When SnSb2Te4 [No. 186] is calculated with r2SCAN+rVV10, the cell volume is 457.8 Å³, the number of formula units Z is 2 and the volume per atom is 32.70 Å³.

We ran r²SCAN on Cd2SSe [No. 160] and found that its cell volume V (hexagonal axes) is 325.7 Å³ and its number of formula units Z is 3.

When AlSi2C2N [No. 36] is calculated with r2SCAN+rVV10, the unit-cell volume is 248.4 Å³, the number of formula units Z is 4 and the volume per atom is 10.35 Å³.

We ran r²SCAN on Fe2GeO5 [No. 9] and found that its cell volume V (32 atoms) is 322.6 Å³ and its volume per atom is 10.08 Å³.

When CaMg4Ge3 [No. 123] is calculated with PET-OMAD-S (machine-learned potential), the cell volume V is 173.4 Å³ and the number of atoms in the cell is 8.

When CsK2Na2H5 [C2/m] is calculated with r²SCAN, the volume of the unit cell is 437.8 Å³ and the number of atoms in the cell is 20.

When ordered Sn0.5Si0.5 [No. 36] is calculated with GFN1-xTB (tight binding), the unit-cell volume is 219.8 Å³ and the number of atoms in the cell is 8.

When rutile VO2 [P42/mnm] is calculated with r2SCAN+U, the cell volume V (Z = 2) is 59.28 Å³.

We ran r2SCAN-L on SrLaAgGe [No. 216] and found that its unit cell volume (Z = 4) is 442.9 Å³.

We ran r²SCAN on Ga3VO7 [No. 160] and found that its conventional cell volume (hexagonal axes, 33 atoms) is 391.7 Å³.

When Be2SbN3 [Cmc21] is calculated with r²SCAN, the unit cell volume (Z = 4) is 233.1 Å³.

We ran PET-OMAD-S (machine-learned potential) on cubic perovskite SrNbO3 [Pm-3m] and found that its unit-cell volume (5 atoms) is 64.97 Å³.

When Mo2WPt6CuNi2 [No. 65] is calculated with MACE-MPA-0 (machine-learned potential), the conventional cell volume (Z = 2) is 350.0 Å³.

When In2AlGaP2Sb2 [No. 6] is calculated with HSE06, the volume of the conventional unit cell is 217.1 Å³ and the number of atoms in the cell is 8.

When MgZnCu [No. 74] is calculated with SevenNet-l3i5 (machine-learned potential), the unit cell volume is 185.0 Å³, the number of atoms in the cell is 12 and the volume per atom is 15.42 Å³.

When AlPS4 [No. 16] is calculated with PET-MAD-S 1.6+D3(BJ) (machine-learned potential), the conventional cell volume (Z = 2) is 305.0 Å³ and the volume per atom is 25.42 Å³.